Calculated properties

compound	space group	case	theory	remark	result
NaYbCl4	P2/c	-	r2SCAN+rVV10	-	mean Na Bader volume 9.1 Å^3; mean Yb Bader volume 13.9 Å^3; mean Cl Bader volume 33.1 Å^3
La3Ga2Si2	C2/m	-	r²SCAN	-	ε_1 at 633 nm 4.4; imaginary part of the dielectric function at 633 nm 19
CaLaFeWO6	P1	-	r2SCAN+U+rVV10	-	heat of formation -2.8 eV/atom
Sr3Rh4Si4	Immm	-	r²SCAN	-	heat of formation -0.8 eV/atom
dizirconium carbide	C2/m	C-site F (FC), 1 in 12	HSE	doubtful: it includes the strain energy of another functional's geometry	substitution energy E_sub -0.7 eV
SiOF2	P21	-	r2SCAN+rVV10	-	hole effective mass along a 14 m_0; hole effective mass along b 15 m_0
TbRu3B2	P6/mmm	-	PBEsol+SOC	-	DOS within ~0.4 eV of E_F 1.278 states/eV per atom; largest on-site spin moment 5.777 Bohr magnetons; largest absolute orbital contribution to an atom's magnetic moment 1.071 Bohr magnetons
Zn2SnGeN4	Pmn2_1	p-type conduction	HSE06 with spin–orbit coupling	-	maximum power factor per unit relaxation time (PF/τ) at 300 K 7.7 ×10¹⁰ W/(m K² s); maximum power factor per unit relaxation time (PF/τ) at 600 K 28 ×10¹⁰ W/(m K² s); maximum power factor per unit relaxation time (PF/τ) at 900 K 54 ×10¹⁰ W/(m K² s)
AgFeCr4Se8	F-43m	-	r²SCAN	-	C11 105 GPa; C12 58.7 GPa; C44 32.1 GPa
BeCdGe2As4	I-42m	on the lattice of BeZnGe2As4	GGA-PBEsol	-	lowest zone-center optical phonon frequency (negative if imaginary) 52.68 cm⁻¹
CuPd2In	Fm-3m	-	GGA-PBEsol	-	lowest zone-center optical phonon frequency (negative if imaginary) 132.2 cm⁻¹
BaHg4	I4/mmm	-	r²SCAN	-	Ba 5p electron count per atom (filled states) 6.0; DOS-weighted average of E − E_F over occupied Ba 5p states -14.31 eV; Hg 5d electron count per atom (filled states) 10; DOS-weighted average of E − E_F over occupied Hg 5d states -7.42 eV
MgGa2SnAs4	I-42m	(101) surface plane, top layer As, then Ga, As and Mg, from the bulk band edges	r2SCAN+rVV10	-	surface electron affinity χ 4.5 eV
Cu2ZrSeS2	Cm	-	AM05	doubtful: it includes the strain energy of another functional's geometry	mixing energy relative to Cu2ZrS3 and Cu2ZrSe3 in the C2/m structure -0.148 meV atom⁻¹
ZnSnSbP	Cc	-	r2SCAN with spin–orbit coupling	The undoped crystal's own electrons and holes change the coefficient by 10 μV/K or more up to 10¹⁸ per cm³ at 600 K and up to 10¹⁹ at 900 K, and the second set's often at heavier doping and lower temperature too. Those values hang on the gap, and on giving electrons and holes the same relaxation time. r2SCAN usually makes a gap too narrow. HSE06 gives these bands a gap of 0.91 eV	S_undoped(300 K) -320 uV/K; S_undoped(600 K) -181 uV/K; S_undoped(900 K) -138 uV/K
SrEu2UO6	P2_1/c	-	r²SCAN	-	average volume per atom 16 A^3/atom